{"compound": "NbWSe4", "space_group": "P-6m2, no. 187", "method": "rev-vdW-DF2", "cell volume V [Å³]": 127.4, "number of formula units Z": 1, "volume per atom [Å³]": 21.24}
{"compound": "MgBeGe2Sb4", "space_group": "I-4, no. 82", "method": "DFT (PBEsol)", "cell volume V [Å³]": 447.0, "number of formula units Z": 2, "volume per atom [Å³]": 27.94}
{"compound": "Ir4GeSi3", "space_group": "Pm, no. 6", "method": "DFT (PBE)", "cell volume V [Å³]": 118.6, "number of formula units Z": 1}
{"compound": "Mn5Co6Si", "space_group": "Immm, no. 71", "method": "DFT (PBEsol)", "cell volume V (Z = 2) [Å³]": 263.0}
{"compound": "La4Hf3TiO14", "space_group": "R-3m, no. 166", "method": "DFT (PBEsol)", "cell volume V (hexagonal axes) [Å³]": 895.2, "number of formula units Z": 3, "volume per atom [Å³]": 13.56}
{"compound": "Ga2NP", "space_group": "P3m1", "method": "DFT (PBEsol)", "cell volume V [Å³]": 62.09, "number of formula units Z": 1}
{"compound": "HgTl2F2", "space_group": "I4/mmm, no. 139", "method": "DFT-LDA", "cell volume V [Å³]": 219.0, "number of formula units Z": 2}
{"compound": "BaMg4GeAs2", "space_group": "P4/mmm, no. 123", "method": "r2SCAN+rVV10", "cell volume V [Å³]": 192.6, "number of atoms in the cell": 8, "volume per atom [Å³]": 24.07}
{"compound": "LaYO3 (lanthanum yttrium oxide)", "space_group": "C2/m, no. 12", "method": "HISS", "cell volume V [Å³]": 298.4, "number of formula units Z": 4}
{"compound": "KCu4S3", "space_group": "P4/mmm, no. 123", "method": "DFT (r2SCAN)", "cell volume V [Å³]": 138.3, "number of formula units Z": 1, "volume per atom [Å³]": 17.29}
{"compound": "CaPtP", "space_group": "P63/mmc, no. 194", "method": "DFT (r2SCAN)", "cell volume V (6 atoms) [Å³]": 119.6}
{"compound": "Bi3GaS3TeSe2", "space_group": "Pm, no. 6", "method": "rev-vdW-DF2", "cell volume V (10 atoms) [Å³]": 280.5}